1. SrGdCrO<sub>4</sub> in I4mm, tetragonal: r2SCAN+U formation energy from the elements -3.13 eV per atom
2. Ba2GeTe2S2 in P21/m: HSE06 theoretical direct gap E<sub>g</sub>^dir 1.79 eV, bandgap calculated with spin–orbit coupling (SOC) 1.49 eV, theoretical direct gap E<sub>g</sub>,dir with spin-orbit coupling included 1.66 eV
3. Nb<sub>2</sub>V<sub>4</sub>Co<sub>3</sub>C<sub>3</sub> in C2/c, monoclinic: r2SCAN volume 11.5 Å^3/atom
4. CaTc<sub>2</sub>O<sub>8</sub> in P-3m1, trigonal: r2SCAN+rVV10 formation energy from the elements -1.94 eV per atom
5. orthorhombic NaClO<sub>4</sub> in Cmcm, orthorhombic: r2SCAN root-mean-square displacement of Na along one axis at 0 K 0.074 Å, root-mean-square displacement of Cl along one axis at 0 K 0.050 Å, root-mean-square displacement of O along one axis at 0 K 0.076 Å
6. CaAl<sub>2</sub>Ga<sub>4</sub> in I4/mmm, tetragonal, same cell size and shape as CaMg<sub>2</sub>Ga<sub>4</sub>: HSE06 theoretical bandgap energy 0.00 eV
7. V<sub>4</sub>MoMn<sub>3</sub> in P4/mmm, tetragonal: r2SCAN principal component of the electric field gradient at the molybdenum site 6.02 ×10²¹ V/m², (V<sub>xx</sub> − V<sub>yy</sub>)/V<sub>zz</sub> at the Mo site 0.00, modulus of the molybdenum nuclear quadrupole coupling e²Qq/h 3.20 MHz, Mo NQR frequency ν<sub>NQR</sub> (highest line) 0.961 MHz
8. YbIn<sub>2</sub>P<sub>2</sub> in R-3m, rhombohedral: r2SCAN Yb 5d PDOS per atom integrated over occupied states 1.7, Yb 4f PDOS per atom integrated over occupied states 13.8, occupied Yb 4f band center relative to the Fermi level -0.34 eV, In 5s PDOS per atom integrated over occupied states 1.0, occupied In 5s band center relative to the Fermi level -6.83 eV, In 5p PDOS per atom integrated over occupied states 1.7
9. FeRh2Zn in Fm-3m: r2SCAN formation energy from the elements -0.40 eV per atom
10. KSmTe<sub>2</sub> in R-3m, rhombohedral: r2SCAN and r2SCAN+rVV10 static k value 12.5
11. KBeP in Pnma, orthorhombic: r2SCAN E<sub>g</sub> (r2SCAN, no SOC) 2.38 eV
12. A15 V3Pd in Pm-3n: PBEsol formation energy from the elements -0.16 eV per atom
13. KTl(BH<sub>4</sub>)<sub>2</sub> in R-3m, rhombohedral: r2SCAN E<sub>hull</sub> 3 meV atom⁻¹, cohesive energy 3.10 eV per atom, density 3.03 g/cm3, formation energy with SOC -0.252 eV per atom
14. La<sub>4</sub>Zn<sub>3</sub>Sn in R-3m, rhombohedral: r2SCAN La 5d PDOS at E<sub>F</sub> (states/eV/La atom) 1.53, La 4f PDOS at E<sub>F</sub> (states/eV/La atom) 0.14, Zn 3d PDOS at E<sub>F</sub> (states/eV/Zn atom) 0.017, Sn 5s PDOS at E<sub>F</sub> (states/eV/Sn atom) 0.038, Sn 5p PDOS at E<sub>F</sub> (states/eV/Sn atom) 0.35
15. Hf<sub>3</sub>B in P-6m2, hexagonal: r2SCAN theoretical bandgap energy 0.00 eV
16. Na2HoWO4(PO4) in Ibca: r2SCAN O 2p PDOS per atom integrated over occupied states 4.9, O 2p-band center vs. VBM (occupied states) -1.88 eV
17. Rb3Pm3PaS8 in R-3m: r2SCAN+rVV10 Rb 4p PDOS per atom integrated over occupied states 6.0, Rb 4p-band center vs. VBM (occupied states) -12.03 eV, Pm 5d PDOS per atom integrated over occupied states 1.8, Pa 6d PDOS per atom integrated over occupied states 2.4, Pa 5f PDOS per atom integrated over occupied states 1.8, Pa 5f-band center vs. VBM (occupied states) -1.31 eV
18. Ag2MgGeO4 in I-4: r2SCAN with HSE06 band edges p-type Fermi-level pinning energy relative to the valence band maximum 0.64 eV, n-type doping limit below the CBM -0.13 eV
19. Rb<sub>2</sub>CuHgCl<sub>6</sub> in I4/mmm, tetragonal: r2SCAN+rVV10 E<sub>hull</sub> 14 meV atom⁻¹, cohesive energy 2.89 eV per atom, density 4.03 g/cm3, formation energy with SOC -1.447 eV per atom
20. Y<sub>2</sub>LaInO in P4/mmm, tetragonal: SevenNet-l3i5 (machine-learned potential) Hill shear modulus 28.63 GPa, Young's modulus (Voigt–Reuss–Hill average) 77.17 GPa, elastic stiffness constant C<sub>11</sub> 120.6 GPa, elastic stiffness constant C<sub>12</sub> 77.68 GPa, elastic stiffness constant C<sub>13</sub> 60.11 GPa, elastic stiffness constant C<sub>33</sub> 123.7 GPa
21. Bi2PdZrO6 in C2, interstitial O: r2SCAN with HSE06 band edges (remark: further charges may be stable) E<sub>ZPL</sub> (electron capture, initial charge -1) 1.95 eV, Franck–Condon relaxation energy on electron trapping by the -1 charge state 0.75 eV, mean phonon energy E<sub>ph</sub> for capture of an electron by the -1 charge state 42 meV, lower bound on the Huang–Rhys factor S for electron capture in charge state -1 17.7, classical barrier for electron capture by multiphonon emission at a center of charge -1 0.48 eV, emission maximum assuming radiative electron capture by a center of charge -1 1.20 eV
22. zinc blende BN, H interstitial migration, 1+ charge state: r2SCAN (remark: this method missed its lab check) E<sub>mig</sub> for diffusion in three dimensions 0.39 eV
23. Na2Pb2Se3 in C2/m: PBEsol directional harmonic mean hole mass ⟨1/m<sub>h</sub>*⟩⁻¹ 0.318 m₀, Hill shear modulus 11.14 GPa, Young's modulus (Voigt–Reuss–Hill average) 28.91 GPa, Poisson's ratio (Hill) 0.297, longitudinal sound velocity v<sub>l</sub> (polycrystalline) 2.736 km s⁻¹
24. FeRhCu<sub>2</sub> in I-4m2, tetragonal: r2SCAN distance between the nearest iron and copper atoms 2.58 Å, distance between the nearest iron and rhodium atoms 2.58 Å, distance between the nearest rhodium and copper atoms 2.58 Å
25. ScGeSbO<sub>6</sub> in P4<sub>2</sub>nm, tetragonal, point defect Mg<sub>Sc</sub>, growth conditions giving the lowest defect formation energy: r2SCAN with HSE06 band edges (remark: further charges may be stable) charge-state 0 formation energy (E<sub>F</sub> at the VB maximum) 1.56 eV, charge-state -1 formation energy (E<sub>F</sub> at the VB maximum) 2.38 eV
26. Au<sub>6</sub>ZnGe in I4/mmm, tetragonal: r2SCAN mean Bader charge on gold atoms -0.20 e, mean Bader charge on zinc atoms 0.69 e, mean Bader charge on germanium atoms 0.52 e
27. IrGa2Al in Cmcm: r2SCAN interband ε<sub>2</sub> at 0.5 eV 41, interband ε<sub>2</sub> at 0.75 eV 46, interband ε<sub>2</sub> at 1 eV 29, interband ε<sub>2</sub> at 1.25 eV 21, interband ε<sub>2</sub> at 1.5 eV 16, interband ε<sub>2</sub> at 2 eV 16
28. Sc<sub>3</sub>NiZn<sub>2</sub> (110) surface in P4/mmm, tetragonal, 4.6 Å thick layer: BEEF-vdW electron work function 3.69 eV
29. UGeTe in I4/mmm, tetragonal: r2SCAN magnitude of m<sub>s</sub>(U) with SOC 2.00 μB
30. CsKLi2ZrTe4 in P2, on the lattice of CsKLi2ZrSe4: r2SCAN theoretical lowest direct bandgap 1.705 eV
31. Pd<sub>2</sub>TeSe<sub>2</sub> in P2<sub>1</sub>/m, monoclinic: r2SCAN NN Se–Se separation 2.50 Å, distance between the nearest palladium and selenium atoms 2.54 Å, distance between the nearest palladium and tellurium atoms 2.66 Å
32. NiIn<sub>2</sub>TiO<sub>6</sub> in R3, rhombohedral: r2SCAN+U second-order elastic constant C<sub>11</sub> 315 GPa, second-order elastic constant C<sub>12</sub> 158 GPa, second-order elastic constant C<sub>13</sub> 114 GPa, second-order elastic constant C<sub>33</sub> 231 GPa, second-order elastic constant C<sub>44</sub> 72.1 GPa, second-order elastic constant C<sub>14</sub> 10.1 GPa